{"compound": "Mo3Ir", "space_group": "Pm-3n", "method": "PBEsol", "unit cell volume [Å³]": 120.6, "number of atoms in the cell": 8}
{"compound": "Pd2GeSi", "space_group": "P21", "method": "PBE", "unit cell volume [Å³]": 125.9, "number of atoms in the cell": 8}
{"compound": "Ge3Sn", "space_group": "R3m", "method": "GFN1-xTB (tight binding)", "unit-cell volume (hexagonal axes) [Å³]": 314.2, "number of formula units Z": 3}
{"compound": "AgCo3", "space_group": "Pmmm", "method": "EAM (force field)", "cell volume V (Z = 1) [Å³]": 51.42, "volume per atom [Å³]": 12.85}